With r²SCAN, we obtain for LiEuBO$_3$ (C2/m) a volume of the conventional unit cell (Z = 4) of 261.1 Å³.